{"compound": "antifluorite Ir2P", "method": "DFT-r2SCAN", "Ir–P nearest-neighbor distance [Å]": 2.40}
{"compound": "MoSe8Ti2Zr", "space_group": "P2/m", "method": "DFT-HSE06", "mean density of states in a window of roughly ±0.4 eV centred on E_F [states/eV per atom]": 0.169, "spin polarization around the Fermi energy [%]": 46.79, "largest local spin magnetic moment μ_spin [Bohr magnetons]": 1.717}
{"compound": "ZnTiF6·6H2O", "space_group": "R-3", "method": "r²SCAN+rVV10", "energy above the ground-state hull [meV atom⁻¹]": 0.0, "cohesion energy [eV atom⁻¹]": 3.97, "density [g/cm^3]": 2.23}
{"compound": "Na2TlBO3", "space_group": "Pmmn", "method": "DFT-HSE06", "theoretical direct gap E_g^dir [eV]": 3.71, "theoretical band gap with SOC [eV]": 3.50, "theoretical E_g^dir (with SOC) [eV]": 3.50}
{"compound": "As2K4PdS8", "space_group": "P-1", "method": "r²SCAN+rVV10", "number of 3p electrons per potassium atom in filled states": 6.0, "centre of gravity of the occupied K 3p states with respect to the top of the valence band [eV]": -12.92, "number of 4d electrons per palladium atom in filled states": 8.9, "centre of gravity of the occupied Pd 4d states with respect to the top of the valence band [eV]": -2.12, "number of 4s electrons per arsenic atom in filled states": 1.4, "centre of gravity of the occupied As 4s states with respect to the top of the valence band [eV]": -12.76}
{"compound": "B2 BaSe", "method": "r²SCAN+rVV10", "number of 5p electrons per barium atom in filled states": 6.0, "centre of gravity of the occupied Ba 5p states with respect to the top of the valence band [eV]": -12.93, "number of 4p electrons per selenium atom in filled states": 5.4, "centre of gravity of the occupied Se 4p states with respect to the top of the valence band [eV]": -1.45}
{"compound": "tetragonal AlInP2(100) [zincblende (110)]/α-Mg3Sb2(0001)", "method": "r²SCAN+rVV10", "interfacial work of separation [J/m²]": 1.04, "shortest nearest-neighbor distance across the interface [Å]": 2.48, "interface dipole (ID) [eV]": 1.43}
{"compound": "Au2N2Sr5", "space_group": "C2/m", "method": "r²SCAN+rVV10", "ρλ along the worst axis [×10⁻¹⁶ Ω m²]": 84.1}
{"compound": "Ca2Ge4Ir3Rh", "space_group": "P-4m2", "method": "DFT-r2SCAN", "L*": 79, "CIELAB red-green coordinate a*": 3, "yellowness (b*)": 6, "chroma C*": 6}
{"compound": "Ag3Au3Al2", "space_group": "Pmmm", "method": "DFT-r2SCAN", "D(E_F) with spin-orbit interaction [per eV per atom]": 0.26}
{"compound": "Mo2SeS3", "space_group": "P3m1", "system": "Mo vacancy, site 1b at 1/3 2/3 0.49", "method": "r²SCAN+rVV10 with HSE06 band edges", "(1+/0) CTL above the VBM [eV]": 0.05, "(1+/0) CTL below the CBM [eV]": 1.12, "(0/1-) CTL above the VBM [eV]": 0.57, "(0/1-) CTL below the CBM [eV]": 0.60, "(1-/2-) CTL above the VBM [eV]": 1.05, "(1-/2-) CTL below the CBM [eV]": 0.12}
{"compound": "DyFe2Si2", "space_group": "I4/mmm", "method": "DFT-r2SCAN", "Dy 5d partial density of states at the Fermi level per eV per Dy atom": 0.32, "Fe 3d partial density of states at the Fermi level per eV per Fe atom": 0.31, "Si 3p partial density of states at the Fermi level per eV per Si atom": 0.14}
{"compound": "Cu2F6Na", "space_group": "C2/m", "method": "DFT-r2SCAN", "energy above the ground-state hull [meV atom⁻¹]": 0.0, "cohesion energy [eV atom⁻¹]": 3.63, "density [g/cm^3]": 3.96}
{"compound": "KS8Sb5", "space_group": "Pc", "method": "SCAN", "V/N [Å^3/atom]": 26.5}
{"compound": "C15H12AgF3N4O3S", "space_group": "P-1", "method": "r²SCAN+rVV10", "energy above the ground-state hull [meV atom⁻¹]": 295, "cohesion energy [eV atom⁻¹]": 4.94, "density [g/cm^3]": 1.91}
{"compound": "orthorhombic perovskite sodium magnesium fluoride (101) deposited on cubic lutetium oxide (100)", "method": "r²SCAN+rVV10 with HSE06 band edges", "valence band offset ΔE_v (positive if lower in the substrate) [eV]": -3.88, "conduction band offset ΔE_c (positive if lower in the substrate) [eV]": 0.0146}
{"compound": "ordered Ta0.5Nb0.5Al2", "space_group": "F-43m", "system": "on the lattice of ZrNbAl4", "method": "DFT-r2SCAN", "electrical resistivity at 300 K [micro-ohm cm]": 40.8}
{"compound": "Zr4ZnCdO", "space_group": "P-1", "method": "LDA (VWN)", "mean density of states in a window of roughly ±0.4 eV centred on E_F [states/eV per atom]": 0.832}
{"compound": "AuPbSb", "space_group": "P63mc", "method": "r²SCAN+rVV10", "D(E_F) with spin-orbit interaction [per eV per atom]": 0.26}
{"compound": "Co2Pd14S7 (110)", "space_group": "Fmm2", "method": "DFT-PBEsol", "surface energy γ [J/m²]": 1.22}
{"compound": "TiCo6Ni", "space_group": "Fm-3m", "method": "DFT-r2SCAN", "bulk modulus K [GPa]": 186}
{"compound": "Al2CuW", "space_group": "Cmmm", "method": "DFT-r2SCAN", "W 5d partial density of states at the Fermi level per eV per W atom": 0.84, "Cu 3d partial density of states at the Fermi level per eV per Cu atom": 0.059, "Al 3p partial density of states at the Fermi level per eV per Al atom": 0.16}
{"compound": "Ga2GeO5", "space_group": "Pnnm", "method": "DFT-r2SCAN", "bulk modulus K [GPa]": 132}
{"compound": "LaOS", "space_group": "Cmce", "system": "at 300 K", "method": "DFT-r2SCAN", "lattice thermal conductivity κ_L of an individual 100 nm crystallite along the a axis [W m⁻¹ K⁻¹]": 2.0, "phonon thermal conductivity in the b direction inside one 100 nm grain [W m⁻¹ K⁻¹]": 4.9, "c-axis κ_ph within one 100 nm crystallite [W m⁻¹ K⁻¹]": 4.8}
{"compound": "GeMn4Se2", "space_group": "C2/m", "method": "DFT-HSE06", "theoretical energy band gap [eV]": 1.54}
{"compound": "AgSnZr", "space_group": "P-62m", "method": "PET-MAD-S 1.6 (machine-learned potential)", "lowest zone-center optical phonon frequency (negative if imaginary) [cm^-1]": -31.21}
{"compound": "TaMoNi14", "space_group": "P4/mmm", "method": "DFT-r2SCAN", "Ni–Ni nearest-neighbor distance [Å]": 2.46, "Mo–Ni nearest-neighbor distance [Å]": 2.52, "Ta–Ni nearest-neighbor distance [Å]": 2.52}
{"compound": "N2OZr2", "space_group": "P1", "method": "r²SCAN + spin-orbit coupling", "valence-band spin splitting [meV]": 16, "conduction-band spin splitting Δ_c [meV]": 0.00}
{"compound": "Al2AuZr", "space_group": "P4/mmm", "method": "DFT-r2SCAN", "ΔE_f [eV atom⁻¹]": -0.61}
{"compound": "Cu3Po4Ta (100)", "space_group": "P-43m", "method": "DFT-r2SCAN", "remark": "may be polar", "surface energy γ [J/m²]": 0.46}
{"compound": "Au2TaZn", "space_group": "P4/mmm", "method": "DFT-r2SCAN", "plasma energy ħω_p [eV]": 7.27, "rms Fermi velocity ⟨v_F²⟩^(1/2) [×10⁵ m/s]": 7.38, "ρ_0λ product [×10⁻¹⁶ Ω m²]": 7.53, "smallest intraband plasma frequency [eV]": 6.02, "largest principal plasma frequency [eV]": 7.83, "figure of merit ρλ along the optimal transport axis [×10⁻¹⁶ Ω m²]": 6.51}
{"compound": "HfPTe", "space_group": "Immm", "method": "DFT-r2SCAN", "P–P nearest-neighbor distance [Å]": 2.24, "Hf–P nearest-neighbor distance [Å]": 2.68, "Hf–Te nearest-neighbor distance [Å]": 2.95}